Computed values

We ran r²SCAN with HSE06 band edges on an Ag(Cd) center in AgCd₂GaS₄ in Pmn2₁ and found that its transition level above valence band (0/-1) is 0.75 eV and its transition level below conduction band (0/-1) is 1.48 eV. When iridium-193 Mössbauer spectra of Hf₂Ir₂La in I4/mmm is calculated with r²SCAN, the isomer shift against Ir metal (Ir) is 2.56 mm/s. We ran r²SCAN on C₄Cd₃O₁₂Pb in R32 and found that its formation energy is -1.5 eV per atom. We ran r²SCAN+rVV10 shifted to the HSE06 gap on C₁₁H₁₃N₅NiOS₄ in P2₁ and found that its calculated onset above band gap is 0.02 eV, its onset of direct absorption at 10 per μm is 2.20 eV, its direct absorption at 589 nm is 0.00 per μm and its efficiency of an ideal solar cell 0.5 μm thick by direct absorption is 18.1 %. When AgGaO₅S in C2/c (in the AgInSO₅ lattice) is calculated with r²SCAN, the lowest optical phonon at the zone centre (negative if imaginary) is -69.81 cm⁻¹, the mean electronic relative permittivity is 3.338 and the long-wavelength refractive index (mean over directions) is 1.827. When NbSe₄Ta in P6̄m2 is calculated with r²SCAN+rVV10, the mean Bader basin volume (Ta) is 14.0 Å³, the mean Bader basin volume (Nb) is 13.9 Å³ and the mean Bader basin volume (Se) is 26.8 Å³. When BeCuP₂Sc in P3m1 is calculated with r²SCAN, the formation energy is -0.8 eV per atom. We ran r²SCAN+rVV10 with HSE06 band edges on a Co(Cu) center in Cu₃Ga₃Se₂Te₄ in C2 (4c lattice site at (0.13, 0.51, 0.38) in reduced coordinates) (remark: further charges may be stable) and found that its zero phonon line (electron capture at charge +1) is 0.87 eV, its relaxation energy (electron capture at charge +1) is 0.14 eV, its mean phonon energy (electron capture at charge +1) is 17 meV, its lower bound on the Huang Rhys factor (electron capture at charge +1) is 7.8, its classical barrier to nonradiative capture (electron capture at charge +1) is 1.00 eV and its emission peak if radiative (electron capture at charge +1) is 0.74 eV. When K2PbF6 in P-3m1 is calculated with r²SCAN, the bulk over shear modulus is 2.03, the longitudinal sound speed is 3.30 km/s, the transverse sound speed is 1.80 km/s, the mean sound speed is 2.00 km/s, the Debye temperature is 237 K and the minimum lattice thermal conductivity is 0.61 W/(m K). We ran r²SCAN+rVV10 on amorphous Sn₀.₅₄Zn₀.₃₁Zr₀.₀₈In₀.₀₇O₁.₆₅₅ (remark: a learned potential made the glass) and found that its Cahill-Pohl minimum thermal conductivity at 300 K is 0.94 W/(m K), its Cahill-Pohl minimum thermal conductivity at high temperature is 1.1 W/(m K), its longitudinal speed of sound is 5.12 km/s and its transverse speed of sound is 2.57 km/s. When wurtzite-derived N₃PZn₂ is calculated with HSE06, the electronic permittivity is 4.76, the refractive index is 2.18, the birefringence is 0.016, the reflectance below the gap is 0.138 and the electronic polarisability is 8.32 Å³ per formula unit. We ran r²SCAN+rVV10 on CuInSTe in I2₁2₁2₁ and found that its vibrational free energy (50 K) is 27 meV/atom, its vibrational free energy (100 K) is 21 meV/atom, its vibrational free energy (200 K) is -3 meV/atom, its vibrational free energy (298 K) is -38 meV/atom, its vibrational free energy (600 K) is -188 meV/atom and its vibrational free energy (1000 K) is -446 meV/atom.